Simulation summary

## LuO₂₄Y₁₅ [C2]
r2SCAN results
elastic stiffness constant C44: 76.0 GPa
elastic stiffness constant C55: 55.8 GPa
elastic stiffness constant C66: 74.3 GPa
elastic stiffness constant C15: 0.1 GPa
elastic stiffness constant C25: 0.0 GPa
elastic stiffness constant C35: -0.1 GPa

## Al₃Mg₇ [C2/m]
r2SCAN results
elastic stiffness constant C11: 90.9 GPa
elastic stiffness constant C12: 33.2 GPa
elastic stiffness constant C13: 28.3 GPa
elastic stiffness constant C22: 82.7 GPa
elastic stiffness constant C23: 35.5 GPa
elastic stiffness constant C33: 86.1 GPa

## Ru2ZnGa2 [P4/mbm]
r2SCAN results
first-neighbor distance r(Ru–Ga): 2.50 Å
first-neighbor distance r(Ru–Zn): 2.54 Å

## GeNdSi [Cmcm]
LDA+U results
density of states within about 0.2 eV of the Fermi energy: 0.574 states/eV per atom
spin polarization P close to the Fermi level: -13.40 %
maximum site-projected spin moment: 2.880 μB

## AtCuO₂Sr₂ [R-3m], neutral vacant astatine site, supercell size: 42 atoms
PBEsol results
net spin magnetization integrated over the cell: 0.926 μB
maximum site-projected spin moment: 0.010 μB

## Mn3FeAl4 [P4/mmm]
r2SCAN results
modulus of elasticity in shear: 68.2 GPa
Young's modulus E: 168 GPa
negative ratio of transverse to axial strain: 0.23
mass density: 5.01 g/cm³
hydrostatic bulk modulus: 102 GPa
universal elastic anisotropy index: 2.6

## a-HfO₂–Y₂O₃–Al₂O₃ (61.1 mol% HfO₂, 21.5 mol% Y₂O₃, 17.4 mol% Al₂O₃)
r²SCAN+rVV10 results
remark: a learned potential made the glass; this method failed its lab check; its conductivities tend to be low
kAF (T = 600 K): 0.993 W m-1 K-1

## HfSb₃Sc₂ [I4/mmm]
r²SCAN+rVV10 results
elastic stiffness constant C11: 143 GPa
elastic stiffness constant C12: 82.5 GPa
elastic stiffness constant C13: 24.7 GPa
elastic stiffness constant C33: 200 GPa
elastic stiffness constant C44: 31.5 GPa
elastic stiffness constant C66: 87.3 GPa

## F₆LiTa [Fm-3m]
HSE06 results
theoretical bandgap energy: 8.48 eV

## BaPd₂Zn₃ [Cmcm]
r2SCAN results
remark: metallic, and in good metals electrons carry most of the heat
bulk/shear modulus ratio: 3.14
compressional wave velocity: 3.77 km s⁻¹
transverse sound velocity: 1.78 km s⁻¹
mean sound speed: 2.01 km s⁻¹
Debye temperature: 220 K
minimum phonon thermal conductivity: 0.56 W m-1 K-1

## Ti3Rh4In [R-3m]
r2SCAN results
elastic stiffness constant C11: 282 GPa
elastic stiffness constant C12: 159 GPa
elastic stiffness constant C13: 132 GPa
elastic stiffness constant C33: 215 GPa
elastic stiffness constant C44: 29.0 GPa
elastic stiffness constant C14: -24.9 GPa

## AlGaSe₄Zn [I-4], p-type conduction
HSE06 + SOC results
Seebeck coefficient S at T = 600 K and doping concentration 1e+18 cm⁻³: 651 μV K⁻¹
Seebeck coefficient S at T = 600 K and doping concentration 1e+19 cm⁻³: 454 μV K⁻¹
Seebeck coefficient S at T = 600 K and doping concentration 1e+20 cm⁻³: 263 μV K⁻¹
Seebeck coefficient S at T = 600 K and doping concentration 1e+21 cm⁻³: 114 μV K⁻¹